Within PBEsol, KInSe2 (I4/mcm) is found to have a hole mass (harmonic mean over directions) of 0.777 m_e, a shear modulus (Hill average) of 13.70 GPa, a Young's modulus (Hill average) of 34.34 GPa, an elastic constant C11 of 40.43 GPa and an elastic constant C12 of 11.99 GPa.
Within revPBE, Cs2Ge2Cl3Br3 (Cm) (+1.5% shear strain between [001] and [010]) (remark: doubtful: the gap is so narrow that the bands may be inverted) is found to have a hole mass (harmonic mean over directions) of 0.028 m_e.